First-principles data

formula	space group	theory	result
V3C	C2221	r2SCAN meta-GGA	cell volume V 186.1 Å³; number of formula units Z 4
A15 Nb3Pb	-	revPBE+D3	cell volume (8 atoms) 146.4 Å³